DFT results

| Crystal | Symmetry | Theory | Plasma frequency [eV] | Rms Fermi velocity [×10⁵ m/s] | Resistivity times mean free path [×10⁻¹⁶ Ω m²] | Lowest plasma frequency [eV] | Highest plasma frequency [eV] | Resistivity times mean free path along best axis [×10⁻¹⁶ Ω m²] |
|---|---|---|---|---|---|---|---|---|
| ordered Ba₀.₂₅Sr₀.₇₅Zn | P4/mmm, tetragonal | r²SCAN | 4.20 | 5.56 | 16.8 | 4.01 | 4.29 | 16.3 |
| Ga2 La1 Pd4 | P4₂/mnm, tetragonal | r²SCAN | 3.91 | 5.20 | 17.5 | 3.22 | 5.02 | 11.0 |